Calculated properties

compound, symmetry, system, theory, result
Y2Zr2N3, C2/m, "N migration by the vacancy mechanism, path: the easiest that leads in all three directions", r2SCAN on a learned potential's paths, migration energy for three-dimensional diffusion 3.19 eV
PbGe5, "P21/m, #11", -, MACE-MPA-0 (machine-learned potential), E_f 0.1 eV/atom